Calculated properties

When Li on Zn's site in ZnPtF6 in R-3 is calculated with r2SCAN with HSE06 band edges (remark: further charges may be stable), the unpaired electrons (charge 0) is 1 and the unpaired electrons (charge -1) is 0.00.
When a random mixed crystal of GdV0.625Ga0.375O3 in Pnma is calculated with r2SCAN+U, the mean nearest neighbour distances (V–O) is 2.02 Å and the mean nearest neighbour distances (Ga–O) is 2.00 Å.
We ran r²SCAN on AlPdY in P2_1/m and found that its resistivity times mean free path along worst axis is 51.9 ×10⁻¹⁶ Ω m².
When Cu2NaRbF6 in Pmmm is calculated with r2SCAN+U, the nearest neighbours (Cu–F) is 1.91 Å, the nearest neighbours (Na–F) is 2.59 Å and the nearest neighbours (Rb–F) is 2.89 Å.
When ZnHfSc2N in P4/mmm (on the lattice of Sc2TiZnN) is calculated with r²SCAN, the density of states within about 0.2 eV of the Fermi level is 0.346 states/eV per atom, the Drude plasma energy (mean over directions) is 3.413 eV, the Drude plasma energy (in the basal plane) is 3.168 eV, the Drude plasma energy (along c) is 3.858 eV, the resistivity times mean free path, ρλ (mean over directions) is 19.37 10⁻¹⁶ Ω m² and the resistivity times mean free path, ρλ (in the basal plane) is 22.11 10⁻¹⁶ Ω m².
We ran HSE06 on CuY2Ge4O12 in P-1 and found that its electronic permittivity is 3.22, its refractive index is 1.79, its birefringence is 0.071, its reflectance below the gap is 0.081 and its electronic polarisability is 25.5 Å³ per formula unit.
When SnInMg2La in I4mm is calculated with r²SCAN, the mean interband ε2 from 800 to 2500 nm is 29.
When AgRhCa in Imma is calculated with PBEsol+DMFT, the largest lasting moment of a d shell in the paramagnet is 0.135 μB, the largest instantaneous moment of a d shell is 1.083 μB and the mass enhancement of the quasiparticles is 1.189.
In the lab, Mo3Pt (A15, Pm-3n) at ambient pressure shows a band gap of 0 eV (a metal, no gap). When A15 Mo3Pt in Pm-3n (at 20 GPa) is calculated with PBEsol, the calculated band gap is 0.00 eV.
When PtIrMg4Si2 in P-6m2 is calculated with HSE06, the density of states within about 0.2 eV of the Fermi level is 0.127 states/eV per atom.
We ran r²SCAN on Ni2Y2Te in P-6m2 and found that its elastic constant (C11) is 123 GPa, its elastic constant (C12) is 65.4 GPa, its elastic constant (C13) is 55.8 GPa, its elastic constant (C33) is 146 GPa and its elastic constant (C44) is 27.5 GPa.
We ran HSE06 on Fe3Co2Ni in P3m1 (remark: not the ground state) and found that its largest spin moment on one atom is 3.102 μB.
We ran MACE-MPA-0 (machine-learned potential) on dicobalt carbide in Pnnm (+1.2% uniaxial strain along [100]) and found that its lowest optical phonon at the zone centre (negative if imaginary) is 87.31 cm⁻¹.
When NaBaYB2O6 in R-3 is calculated with r²SCAN, the field gradient Vzz (Na) is 2.04 ×10²¹ V/m², the field gradient's asymmetry (Na) is 0.00, the quadrupole coupling size (Na) is 5.12 MHz, the highest NQR line (Na) is 2.56 MHz, the field gradient Vzz (Ba) is 10.9 ×10²¹ V/m² and the field gradient's asymmetry (Ba) is 0.00.
When MgGe2O3 in C2/m is calculated with LDA, the mean electron mass is 0.77 electron masses.
We ran HSE06 on Ag2InGaS4 in I-42m and found that its calculated least direct gap is 1.53 eV.